Calculated properties

With r²SCAN, we obtain for Al4 As1 Ga1 P4 [#82] a unit cell volume of 417.8 Å³ and a number of formula units Z of 2. Calculations on Mo2 S5 Se1 Ta1 [#156] with r2SCAN+D3(BJ) yield a volume of the unit cell of 168.1 Å³ and a number of formula units Z of 1. Calculations on Au2 Ca1 O4 [#88] with HSE06 yield a conventional cell volume of 364.8 Å³, a number of formula units Z of 4 and a volume per atom of 13.03 Å³. Calculations on Hf1 N2 Ta1 [#129] with PBE yield a cell volume V of 90.06 Å³ and a number of formula units Z of 2. Calculations on C6H18N8O6S2 [#2] with MACE-MPA-0+D3(BJ) (machine-learned potential) yield a cell volume V (40 atoms) of 381.1 Å³. With PBE, we obtain for Cd4Se2STe [Pmm2] a unit cell volume of 242.3 Å³, a number of atoms in the cell of 8 and a volume per atom of 30.29 Å³. Calculations on Mo1 Se1 Te1 [#186] with r2SCAN+rVV10 yield a unit cell volume of 137.8 Å³, a number of atoms in the cell of 6 and a volume per atom of 22.97 Å³. With PET-OMat-S (machine-learned potential), we obtain for C12 Si1 Sn1 [#160] a cell volume V (hexagonal axes) of 327.8 Å³, a number of formula units Z of 3 and a volume per atom of 7.804 Å³. Calculations on C10H10AuN2S8 [#2] with HSE06+D3(BJ) yield a unit cell volume (Z = 2) of 804.8 Å³ and a volume per atom of 12.98 Å³. Calculations on Cd2Zn3STe4 [R3m] with Stillinger-Weber (force field) yield a unit cell volume (hexagonal axes) of 852.8 Å³ and a number of formula units Z of 3. With LDA, we obtain for AuCu3-type YSn3 a volume of the conventional unit cell of 97.17 Å³ and a number of formula units Z of 1. Calculations on Al1 Ba3 F1 O4 [#140] with r2SCAN+D3(BJ)-ATM yield a cell volume (Z = 4) of 596.3 Å³. Calculations on C6 Zr7 [#166] with r²SCAN yield a unit cell volume (hexagonal axes, 39 atoms) of 549.9 Å³. With r2SCAN+rVV10, we obtain for C22H24N4O10 [#2] a volume of the unit cell (Z = 1) of 546.6 Å³. With PET-OMat-S (machine-learned potential), we obtain for GaAlSb2 [Cm] a volume of the conventional unit cell of 192.2 Å³, a number of formula units Z of 2 and a volume per atom of 24.03 Å³. Calculations on ThSi2-type YSi2 [#141] with PBEsol yield a unit cell volume (Z = 4) of 224.4 Å³.